Simulation summary

r2SCAN+rVV10 predicts that the neutral Se vacancy in Rb2AgVSe4 [Fddd] has a change of the net moment by a vacancy of 0.00 μB.

r2SCAN+rVV10 predicts that the neutral Te vacancy in Sr9Bi2Te6 [Cmcm] has a change of the net moment by a vacancy of 0.00 μB.

HSE06+D3 gives the neutral S vacancy in Mo3Po2S4 [Cmcm] a change of the net moment by a vacancy of 0.00 μB.

r2SCAN predicts that a neutral Pt vacancy in ErPt2Si2 [P4/nmm] (remark: 4f moments left out) has a change of the net moment by a vacancy of 0.00 μB.

r2SCAN predicts that a neutral Mn vacancy in Mn2Pt5Ga [Cmmm] has a change of the net moment by a vacancy of -5.22 μB.

HSE06 predicts that the neutral Se vacancy in Zn2SiSe4 [I-4] has a change of the net moment by a vacancy of 0.00 μB.

r2SCAN+rVV10 gives the neutral S vacancy in BaHf4S8 [R-3m] a change of the net moment by a vacancy of 0.00 μB.

r2SCAN gives the neutral Ni vacancy in Ti6Ni17Ge4Si3 [I4/mmm] a change of the net moment by a vacancy of 0.00 μB.

r2SCAN predicts that a neutral Ca vacancy in CaPd2As2 [I4/mmm] has a change of the net moment by a vacancy of 0.00 μB.

r2SCAN gives the neutral N vacancy in Zr2GaN [P63/mmc] a change of the net moment by a vacancy of 0.00 μB.

r2SCAN+rVV10 predicts that the neutral Te vacancy in KBa6CaBi3Te3 [R3] has a change of the net moment by a vacancy of 0.00 μB.

r2SCAN gives the neutral O vacancy in SrLaCuTiO6 [P2/c] a change of the net moment by a vacancy of 0.00 μB.